Computed values

According to vdW-DF-cx, Ta2Nb (I4/mmm) has a lowest Γ-point phonon frequency excluding acoustic modes (imaginary reported as negative) of 138.3 cm⁻¹.
According to r²SCAN, Ni6Cu5Ge (Immm) has a ΔHf of -0.03 eV/atom.